Simulation summary

Q: What does PET-MAD-S 1.6 (machine-learned potential) give for SnS (tin monosulfide) (space group Pnma, no. 62)?
A: The unit-cell volume is 202.6 Å³, the number of atoms in the cell is 8 and the volume per atom is 25.32 Å³.

Task: estimate the r²SCAN+rVV10 result for Li2Ca6Mg3ZrS12 (space group Cm).
Answer: unit-cell volume 968.2 Å³, number of formula units Z 2 and volume per atom 20.17 Å³